* hexagonal manganese telluride: r²SCAN magnetic moment 0.00 μB/formula unit